With GGA-PBEsol, we obtain for lanthanum iron carbide (LaFe<sub>2</sub>C<sub>2</sub>) [I4/mmm] (+3% biaxial strain in the (001) plane) a lowest zone-center optical phonon frequency (negative if imaginary) of 100.5 cm-1. Calculations on the Sc-Zn-Al compound Sc<sub>2</sub>ZnAl [P4/mmm] (+3% biaxial strain in the (110) plane) with PET-OMAD-S (machine-learned potential) yield a lowest zone-center optical phonon frequency (negative if imaginary) of 142.8 cm-1. With r²SCAN, we obtain for HfV<sub>2</sub>SiC<sub>4</sub> [P3m1] (on the lattice of HfCr2SiC4) a lowest zone-center optical phonon frequency (negative if imaginary) of 87.00 cm-1. Calculations on titanium zinc germanide (Ti<sub>2</sub>ZnGe<sub>3</sub>) [Amm2] (-2% biaxial strain in the (100) plane) with PET-OMAD-S (machine-learned potential) yield a lowest zone-center optical phonon frequency (negative if imaginary) of 92.36 cm-1. With GGA-PBEsol, we obtain for copper zirconium telluride (Cu<sub>4</sub>ZrTe<sub>4</sub>) [I-42m] a lowest zone-center optical phonon frequency (negative if imaginary) of 61.24 cm-1. With SevenNet-l3i5 (machine-learned potential), we obtain for the Hf-Cu-Ni-Al compound HfCuNiAl [F-43m] a lowest zone-center optical phonon frequency (negative if imaginary) of 94.51 cm-1. Calculations on β-white phosphorus (at 1.5 GPa) with PET-MAD-S 1.6+D3(BJ) (machine-learned potential) yield a lowest zone-center optical phonon frequency (negative if imaginary) of 23.18 cm-1. With MACE-MPA-0 (machine-learned potential), we obtain for the Sc-Cd-Ni compound ScCdNi<sub>4</sub> [F-43m] (-2% uniaxial strain along [001]) a lowest zone-center optical phonon frequency (negative if imaginary) of 112.6 cm-1. Calculations on HfMoSe3Te [No. 156] (on the lattice of TiMoSe3Te) with rVV10 yield a lowest zone-center optical phonon frequency (negative if imaginary) of 22.31 cm-1. With r²SCAN, we obtain for the Ca-La-In compound CaLaIn<sub>4</sub> [Imm2] (-1% uniaxial strain along [100]) a lowest zone-center optical phonon frequency (negative if imaginary) of 33.81 cm-1. With r²SCAN, we obtain for CaCoS<sub>2</sub>O<sub>8</sub> [C2/m] a lowest zone-center optical phonon frequency (negative if imaginary) of -44.05 cm-1. Calculations on Ge<sub>2</sub>Si<sub>3</sub>C<sub>2</sub> [R3m] (at 6 GPa) with MACE-MPA-0 (machine-learned potential) yield a lowest zone-center optical phonon frequency (negative if imaginary) of 36.26 cm-1. With PET-OMat-S (machine-learned potential), we obtain for mercury lead tin telluride (HgPb<sub>2</sub>Sn<sub>3</sub>Te<sub>6</sub>) [C2/m] a lowest zone-center optical phonon frequency (negative if imaginary) of 15.16 cm-1. Calculations on TeO2 [P42/mbc] with HSE06+D3(BJ) yield a lowest zone-center optical phonon frequency (negative if imaginary) of -69.22 cm-1. With SevenNet-l3i5 (machine-learned potential), we obtain for KRbNaBiF<sub>6</sub> [F-43m] (on the lattice of KRbNaInF6) a lowest zone-center optical phonon frequency (negative if imaginary) of -101.2 cm-1. With rev-vdW-DF2, we obtain for Sn2PtSe6 [P-31m] (+0.75% biaxial strain in the (0001) plane) a lowest zone-center optical phonon frequency (negative if imaginary) of 50.66 cm-1. Calculations on the Sc-Ag-Ga compound Sc<sub>2</sub>AgGa<sub>3</sub> [Pmm2] (at 8 GPa) with r²SCAN yield a lowest zone-center optical phonon frequency (negative if imaginary) of 86.88 cm-1. Calculations on the Ru-Rh-Al compound Ru<sub>2</sub>RhAl<sub>3</sub> [Cmmm] (on the lattice of Ru2NiAl3) with HSE yield a lowest zone-center optical phonon frequency (negative if imaginary) of 141.9 cm-1. Calculations on CsCuSe [Cmcm] (-2.4% uniaxial strain along [100]) with GGA-PBEsol yield a lowest zone-center optical phonon frequency (negative if imaginary) of 22.96 cm-1, a mean high-frequency relative permittivity of 4.605 and a polarization-averaged long-wavelength refractive index of 2.146. Calculations on L12 PtPd<sub>3</sub> with LDA yield a lowest zone-center optical phonon frequency (negative if imaginary) of 141.8 cm-1. Calculations on GeCu2O4 [Fddd] (+1% biaxial strain in the (110) plane) with HSE yield a lowest zone-center optical phonon frequency (negative if imaginary) of 116.1 cm-1. Calculations on Cu2Tl2STe3 [C2] with r²SCAN yield a lowest zone-center optical phonon frequency (negative if imaginary) of 40.71 cm-1. With r²SCAN, we obtain for the K-Mg-Cd-Bi compound K<sub>2</sub>MgCdBi<sub>2</sub> [P-4m2] a lowest zone-center optical phonon frequency (negative if imaginary) of 41.12 cm-1. Calculations on potassium gold arsenide (K<sub>2</sub>AuAs) [Cmcm] with HSE yield a lowest zone-center optical phonon frequency (negative if imaginary) of 44.81 cm-1.